First-principles data

| compound | space group | case | theory | remark | result |
|---|---|---|---|---|---|
| HfSiO4 | I41/amd | P on Si's site next to a vacancy of Hf | hybrid DFT (HSE06) | the host may rearrange around P_Si–v_Hf(+2); the host may rearrange around P_Si–v_Hf(+1); P_Si–v_Hf can rearrange into a lower defect | (+/2+) thermodynamic transition level above the valence band edge 0.75 eV; (+/2+) thermodynamic transition level below the conduction band edge 6.50 eV |
| F6SnSr | Fm-3m | H interstitial | DD-RSH-CAM | - | (-/+) thermodynamic transition level above the valence band edge 10.03 eV; (-/+) thermodynamic transition level below the conduction band edge 3.60 eV |
| alpha-germanium(II) telluride | - | B dopant on a Te site | hybrid DFT (HSE06) | - | (-/0) thermodynamic transition level above the valence band edge 0.00 eV; (-/0) thermodynamic transition level below the conduction band edge 0.73 eV; (2-/-) thermodynamic transition level above the valence band edge 0.00 eV; (2-/-) thermodynamic transition level below the conduction band edge 0.73 eV; (3-/2-) thermodynamic transition level above the valence band edge 0.00 eV; (3-/2-) thermodynamic transition level below the conduction band edge 0.73 eV |
| ordered BeTe0.6Se0.4 | I-4m2 | Te self-interstitial | hybrid DFT (HSE06) | further charges may be stable | (0/2+) thermodynamic transition level above the valence band edge 0.15 eV; (0/2+) thermodynamic transition level below the conduction band edge 2.51 eV |
| AgCdCuSe4Si | I-4 | Mg dopant on a Cu site | hybrid DFT (HSE06) | - | (0/+) thermodynamic transition level above the valence band edge 1.36 eV; (0/+) thermodynamic transition level below the conduction band edge 0.01 eV |
| beta-YDS | - | As dopant on a Si site | r²SCAN with HSE06 band edges | - | (-/+) thermodynamic transition level above the valence band edge 3.82 eV; (-/+) thermodynamic transition level below the conduction band edge 2.77 eV; (3-/-) thermodynamic transition level above the valence band edge 5.86 eV; (3-/-) thermodynamic transition level below the conduction band edge 0.74 eV |
| F8Sc2Sr | C2/m | S dopant on a F site, on the 4g position, fractional coordinates 0, 0.26, 0 | hybrid DFT (HSE06) | further charges may be stable | (+/3+) thermodynamic transition level above the valence band edge 3.21 eV; (+/3+) thermodynamic transition level below the conduction band edge 4.90 eV; (0/+) thermodynamic transition level above the valence band edge 3.83 eV; (0/+) thermodynamic transition level below the conduction band edge 4.27 eV; (-/0) thermodynamic transition level above the valence band edge 4.48 eV; (-/0) thermodynamic transition level below the conduction band edge 3.62 eV |
| theta-Al2O3 | C2/m | Hf on Al's site next to N on O's site | hybrid DFT (HSE06) | - | (2-/-) thermodynamic transition level above the valence band edge 6.30 eV; (2-/-) thermodynamic transition level below the conduction band edge 0.27 eV |
| BeLiP | P4/nmm | S dopant on a P site | hybrid DFT (HSE06) | - | (0/+) thermodynamic transition level above the valence band edge 1.75 eV; (0/+) thermodynamic transition level below the conduction band edge 0.02 eV |
| GeO5Sr3 | P4/ncc | O vacancy defect, Wyck. 4c, x/a = 0.25, y/b = 0.25, z/c = 0.29 | DD-RSH-CAM | further charges may be stable | (+/2+) thermodynamic transition level above the valence band edge 3.91 eV; (+/2+) thermodynamic transition level below the conduction band edge 2.40 eV; (0/+) thermodynamic transition level above the valence band edge 5.15 eV; (0/+) thermodynamic transition level below the conduction band edge 1.16 eV |
| GaNbO6Sr2 | I4/m | Pr dopant on a Sr site | r²SCAN with HSE06 band edges | further charges may be stable; 4f levels left out | (0/+) thermodynamic transition level above the valence band edge 4.22 eV |
| h-boron nitride | - | N–Mg complex (N_B–Mg_B) | DFT (r2SCAN) | Mg_B–N_B(-2) has rearranged away from the named sites; some electrons of Mg_B–N_B(-2) may be the host's own; the host may rearrange around Mg_B–N_B(-2) | (2-/-) thermodynamic transition level above the valence band edge 4.30 eV |